Within HSE06 + spin-orbit coupling, trigonal Ge2As2Te5 in P-3m1 is found to have a Seebeck coefficient at zero doping and 300 K with 1/τ(E) ∝ DOS(E) of -73 μV/K, a Seebeck coefficient at zero doping and 600 K with 1/τ(E) ∝ DOS(E) of -118 μV/K and a Seebeck coefficient at zero doping and 900 K with 1/τ(E) ∝ DOS(E) of -104 μV/K.

Within HSE06 + spin-orbit coupling, monoclinic SrSnS2 in Cm is found to have a Seebeck coefficient at zero doping and 600 K with 1/τ(E) ∝ DOS(E) of 156 μV/K and a Seebeck coefficient at zero doping and 900 K with 1/τ(E) ∝ DOS(E) of 78 μV/K.

Within r2SCAN + spin-orbit coupling, rhombohedral ScHCl in R-3m (remark: The undoped crystal's own electrons and holes change the coefficient by 10 μV/K or more up to 10²⁰ per cm³ at 300 K, up to 10²¹ at 600 K and up to 10²¹ at 900 K, and the second set's often at heavier doping and lower temperature too. Those values, of which some even have their sign reversed, hang on the overlap, and on giving electrons and holes the same relaxation time. r2SCAN can close a real gap. HSE06 gives these bands no gap) is found to have a Seebeck coefficient at zero doping and 300 K with 1/τ(E) ∝ DOS(E) of 68 μV/K, a Seebeck coefficient at zero doping and 600 K with 1/τ(E) ∝ DOS(E) of 84 μV/K and a Seebeck coefficient at zero doping and 900 K with 1/τ(E) ∝ DOS(E) of 77 μV/K.

trigonal GaGeAsS in P3m1 was studied in HSE06 + spin-orbit coupling, where its Seebeck coefficient at zero doping and 900 K with 1/τ(E) ∝ DOS(E) equals 194 μV/K.

ZnIn2TeSe3 in P1 was studied in r2SCAN + spin-orbit coupling, where its Seebeck coefficient at zero doping and 600 K with 1/τ(E) ∝ DOS(E) equals -962 μV/K and its Seebeck coefficient at zero doping and 900 K with 1/τ(E) ∝ DOS(E) equals -656 μV/K.

rock-salt YBi in Fm-3m was studied in HSE06 + spin-orbit coupling, where its Seebeck coefficient at zero doping and 300 K with 1/τ(E) ∝ DOS(E) equals -1 μV/K, its Seebeck coefficient at zero doping and 600 K with 1/τ(E) ∝ DOS(E) equals -2 μV/K and its Seebeck coefficient at zero doping and 900 K with 1/τ(E) ∝ DOS(E) equals -3 μV/K.

tetragonal ordered AlSb0.5P0.5 in I-42d was studied in r2SCAN + spin-orbit coupling, where its Seebeck coefficient at zero doping and 900 K with 1/τ(E) ∝ DOS(E) equals -479 μV/K.

WSb2O6 in P-1 was studied in r2SCAN + spin-orbit coupling, where its Seebeck coefficient at zero doping and 900 K with 1/τ(E) ∝ DOS(E) equals -925 μV/K.

rhombohedral Bi3InSe6 in R3m was studied in HSE06 + spin-orbit coupling, where its Seebeck coefficient at zero doping and 300 K with 1/τ(E) ∝ DOS(E) equals -323 μV/K, its Seebeck coefficient at zero doping and 600 K with 1/τ(E) ∝ DOS(E) equals -223 μV/K and its Seebeck coefficient at zero doping and 900 K with 1/τ(E) ∝ DOS(E) equals -189 μV/K.

orthorhombic Cs3AuGe4 in Pmmn was studied in r2SCAN + spin-orbit coupling (remark: The undoped crystal's own electrons and holes change the coefficient by 10 μV/K or more up to 10¹⁸ per cm³ at 900 K, and the second set's often at heavier doping and lower temperature too. Those values hang on the gap, and on giving electrons and holes the same relaxation time. r2SCAN usually makes a gap too narrow. HSE06 gives these bands a gap of 1.24 eV), where its Seebeck coefficient at zero doping and 600 K with 1/τ(E) ∝ DOS(E) equals -371 μV/K and its Seebeck coefficient at zero doping and 900 K with 1/τ(E) ∝ DOS(E) equals -219 μV/K.

Within HSE06 + spin-orbit coupling, tetragonal In4GeSb2Te in I-42m is found to have a Seebeck coefficient at zero doping and 300 K with 1/τ(E) ∝ DOS(E) of -347 μV/K, a Seebeck coefficient at zero doping and 600 K with 1/τ(E) ∝ DOS(E) of -158 μV/K and a Seebeck coefficient at zero doping and 900 K with 1/τ(E) ∝ DOS(E) of -105 μV/K.

tetragonal ordered CuIn0.5Ga0.5Te2 in I-42m was studied in HSE06 + spin-orbit coupling, where its Seebeck coefficient at zero doping and 300 K with 1/τ(E) ∝ DOS(E) equals -688 μV/K, its Seebeck coefficient at zero doping and 600 K with 1/τ(E) ∝ DOS(E) equals -432 μV/K and its Seebeck coefficient at zero doping and 900 K with 1/τ(E) ∝ DOS(E) equals -316 μV/K.

AgZn2GaSe4 in Pm was studied in r2SCAN + spin-orbit coupling (remark: The undoped crystal's own electrons and holes change the coefficient by 10 μV/K or more up to 10¹⁹ per cm³ at 300 K, up to 10²⁰ at 600 K and up to 10²⁰ at 900 K, and the second set's often at heavier doping and lower temperature too. Those values, of which some even have their sign reversed, hang on the gap, and on giving electrons and holes the same relaxation time. r2SCAN usually makes a gap too narrow. HSE06 gives these bands a gap of 0.53 eV), where its Seebeck coefficient at zero doping and 300 K with 1/τ(E) ∝ DOS(E) equals -101 μV/K, its Seebeck coefficient at zero doping and 600 K with 1/τ(E) ∝ DOS(E) equals -81 μV/K and its Seebeck coefficient at zero doping and 900 K with 1/τ(E) ∝ DOS(E) equals -73 μV/K.

triclinic Y3AgO6 in P-1 was studied in r2SCAN + spin-orbit coupling (remark: The undoped crystal's own electrons and holes change the coefficient by 10 μV/K or more up to 10¹⁸ per cm³ at 900 K, and the second set's often at heavier doping and lower temperature too. Those values hang on the gap, and on giving electrons and holes the same relaxation time. r2SCAN usually makes a gap too narrow. HSE06 gives these bands a gap of 2.47 eV), where its Seebeck coefficient at zero doping and 900 K with 1/τ(E) ∝ DOS(E) equals -454 μV/K.

tetragonal Cu4TiTe4 in I-42m was studied in r2SCAN + spin-orbit coupling (remark: The undoped crystal's own electrons and holes change the coefficient by 10 μV/K or more up to 10¹⁹ per cm³ at 900 K, and the second set's often at heavier doping and lower temperature too. Those values hang on the gap, and on giving electrons and holes the same relaxation time. r2SCAN usually makes a gap too narrow. HSE06 gives these bands a gap of 1.47 eV), where its Seebeck coefficient at zero doping and 600 K with 1/τ(E) ∝ DOS(E) equals -70 μV/K and its Seebeck coefficient at zero doping and 900 K with 1/τ(E) ∝ DOS(E) equals 5 μV/K.

hexagonal BaGaAsO in P6_3mc was studied in r2SCAN + spin-orbit coupling, where its Seebeck coefficient at zero doping and 600 K with 1/τ(E) ∝ DOS(E) equals -922 μV/K and its Seebeck coefficient at zero doping and 900 K with 1/τ(E) ∝ DOS(E) equals -705 μV/K.

Within HSE06 + spin-orbit coupling, trigonal SrMg5Sb4 in P-3m1 is found to have a Seebeck coefficient at zero doping and 600 K with 1/τ(E) ∝ DOS(E) of 302 μV/K and a Seebeck coefficient at zero doping and 900 K with 1/τ(E) ∝ DOS(E) of 97 μV/K.